DFT results

| formula | space group | case | functional | result |
|---|---|---|---|---|
| Gd2Si0.875Ge0.125O5 | P2_1/c, monoclinic | random alloy | DFT (r2SCAN) | mixing energy 2.4 meV/atom; interaction parameter Ω 0.176 eV per shared site; total spin moment per atom 0.00 μB per atom; crystal density 6.82 g/cm3; departure of the cell volume from Vegard's law (positive if larger) 0.0 % |
| Pb0.933Rh0.067Se | Fm-3m, cubic | random alloy | r2SCAN+rVV10 | mixing energy 35.4 meV/atom; interaction parameter Ω 1.136 eV per shared site; total spin moment per atom 0.03 μB per atom; crystal density 8.23 g/cm3; departure of the cell volume from Vegard's law (positive if larger) 0.6 % |
| Ge0.867Zn0.133Te | R3m, rhombohedral | random alloy | r2SCAN+rVV10 | mixing energy 3.8 meV/atom; interaction parameter Ω 0.066 eV per shared site; crystal density 6.07 g/cm3; departure of the cell volume from Vegard's law (positive if larger) -1.1 % |
| MoSe1.778S0.222 | P63/mmc | random alloy | r2SCAN+rVV10 | mixing energy 0.9 meV/atom; interaction parameter Ω 0.013 eV per shared site; crystal density 6.61 g/cm3; departure of the cell volume from Vegard's law (positive if larger) 0.2 % |
| V0.75Ta0.25B2 | P6/mmm, hexagonal | random alloy | DFT (r2SCAN) | mixing energy 14.4 meV/atom; interaction parameter Ω 0.231 eV per shared site; crystal density 7.13 g/cm3; departure of the cell volume from Vegard's law (positive if larger) 0.9 % |
| Ba2Sn0.722Zr0.278O4 | I4/mmm, tetragonal | random alloy | DFT (r2SCAN) | mixing energy -2.7 meV/atom; interaction parameter Ω -0.093 eV per shared site; crystal density 6.44 g/cm3; departure of the cell volume from Vegard's law (positive if larger) -0.1 % |
| CdSiAs1.25P0.75 | I-42d, tetragonal | random alloy | DFT (r2SCAN) | mixing energy 5.2 meV/atom; interaction parameter Ω 0.044 eV per shared site; crystal density 4.67 g/cm3; departure of the cell volume from Vegard's law (positive if larger) -0.1 % |
| Hf0.762Mo0.238S2 | P-3m1 | random alloy | r2SCAN+rVV10 | mixing energy 35.6 meV/atom; interaction parameter Ω 0.589 eV per shared site; total spin moment per atom 0.10 μB per atom; crystal density 5.75 g/cm3; departure of the cell volume from Vegard's law (positive if larger) 1.0 % |